| crystal | symmetry | system | method | remark | result | experimental value |
|---|---|---|---|---|---|---|
| MgPd8Sn2 | Immm | - | DFT-r2SCAN | - | V/N 16.5 Å3/atom | - |
| lithium niobate | C2/m, #12 | - | DFT-HSE06 | - | theoretical bandgap energy 4.50 eV | LiNbO3 (R3c): band gap = 4.0 eV (approximate) |
| C$_{14}$H$_{16}$O$_8$S | P2$_1$, #4 | - | r²SCAN+rVV10 | - | V/N 9.3 Å3/atom | - |
| MgZn$_2$Te$_3$ | Cc, #9 | Mn incorporated on the Mg sublattice | r²SCAN+rVV10 with HSE06 band edges | - | unpaired-electron count n$_{unp}$ at a net charge of 0 5 | - |
| EuBrCl | Pnma, #62 | - | r²SCAN+rVV10 | - | energy separation to the next valence band of the same spin 0.00 eV | - |
| Mg(VO)2(PO4)2 | P21/c | - | DFT-HSE06 | - | theoretical bandgap energy 3.42 eV | - |
| ordered IrIn$_{0.5}$Ga$_{0.5}$(110) | P4/mmm, #123 | 8.4 Å slab | r²SCAN+SOC | - | electron work function 4.83 eV | - |
| RbScF$_2$Br$_2$ | P4/mmm, #123 | - | PET-MAD-S 1.6 (machine-learned potential) | - | V/N 25.3 Å3/atom | - |
| Ga2Al3P5 | R3m | +3.6% uniaxial strain along [11-20] | r²SCAN+D4 | - | theoretical smallest direct gap 2.046 eV | - |
| Sr$_2$AgAuO$_4$ | C2/m, #12 | absolute temperature 600 K | DFT-r2SCAN | - | percentage ratio of third-order to harmonic forces under classical thermal sampling 30; percent of heat-carrying phonon scattering due to four-phonon processes 14; Wigner coherence term as a percentage of total κ$_L$ 9 | - |
| Pb$_4$CdS$_2$Te$_3$ | Cm, #8 | P = 1 GPa | DFT-r2SCAN | - | theoretical smallest direct gap 0.945 eV | - |
| NbFe$_3$Al$_2$ | C2/m, #12 | - | DFT-r2SCAN | - | Nb 4d PDOS at E$_F$ (states/eV/Nb atom) 0.29; Fe 3d PDOS at E$_F$ (states/eV/Fe atom) 0.91; Al 3p PDOS at E$_F$ (states/eV/Al atom) 0.18 | - |
| rock-salt lanthanum monotelluride | - | - | r²SCAN+rVV10 | - | heat of formation -1.84 eV per atom | formation enthalpy = -279.2 kJ/mol, or -1.447 eV/atom (298 K, Knudsen effusion mass spectrometry) |
| 1L-WSi$_2$N$_4$/1L-In2Se3-tet | - | - | HSE06 with r²SCAN's spin-orbit shift | - | theoretical bandgap of In$_2$Se$_3$-tet 1.504 eV; theoretical bandgap of WSi$_2$N$_4$ 2.730 eV | - |
| Cd3BeS4 | P-43m | S on Cd's site | DD-RSH-CAM | further charges may be stable | (0/2-) defect level above the top of the valence band 2.34 eV; (0/2-) defect level below the bottom of the conduction band 0.95 eV | - |
| EuHgBr$_2$ | R$\bar{3}$m, #166 | - | r²SCAN+rVV10 | - | hull distance 154 meV/atom; cohesive energy 3.12 eV per atom; D$_{calc}$ 5.71 g/cc; formation energy E$_f$ calculated with spin–orbit coupling (SOC) -1.564 eV per atom | - |
| interface between crystalline Mo and Al$_2$O$_3$ | - | - | r²SCAN with HSE06 band edges | a learned potential made the glass; doubtful | p-type SBH 4.163 eV | - |
| oldhamite (calcium sulfide) | - | - | optB88-vdW | - | cell length a 5.672 angstrom | a = 5.69 Å (cubic) |
| TiTaMn | Imma, #74 | - | DFT-r2SCAN | - | lightness (L*) 81; CIELAB red-green coordinate a* 0.00; CIELAB b* 4; C* (CIELAB color) 4 | - |
| Sc$_2$Pt$_2$Ga | Immm, #71 | - | DFT-r2SCAN | - | unscreened plasma energy of the conduction electrons 4.29 eV; lowest principal unscreened plasma frequency 2.44 eV; lowest plasmon excitation energy 12.84 eV; solar absorptance of an opaque sample 46 %; T$_{lum}$ (film thickness 10 nm) 35 %; width of the hyperbolic frequency range 0.00 eV | - |
| Sr2FeRuO6 | C2/m | - | r²SCAN+U | - | heat of formation -2.29 eV per atom | - |
| Si2Te3 | P-31m | at 600 K | r²SCAN+rVV10 | - | κ$_{lat}$ 1.7 W/m-K; κ$_{lat}$ without phonon-isotope scattering 1.7 W/m-K; κ$_{ph}$ with boundary scattering for 100 nm grains 1.4 W/m-K; lattice thermal diffusivity α$_L$ 1.2 mm²/s; volumetric heat capacity at constant volume 1.44 MJ/(m³ K); heat-capacity-weighted anharmonic linewidth-to-frequency ratio in percent 6.9 | - |
| Ta$_7$Pt | I4/mmm, #139 | -0.5% axial strain in the [100] direction | PET-MAD-S 1.6 (machine-learned potential) | - | lowest zone-centre optic mode frequency (negative when imaginary) 98.58 1/cm | - |
| MnVO(PO$_4$) | P$\bar{1}$, #2 | - | r²SCAN+U | - | √⟨u_a²⟩ of P at 298 K 0.066 angstrom; b-axis RMS displacement of P at 298 K 0.064 angstrom; 298 K rms displacement ⟨u_c²⟩^(1/2) of phosphorus atoms 0.062 angstrom; √⟨u_a²⟩ of O at 298 K 0.082 angstrom; b-axis RMS displacement of O at 298 K 0.086 angstrom; 298 K rms displacement ⟨u_c²⟩^(1/2) of oxygen atoms 0.080 angstrom | - |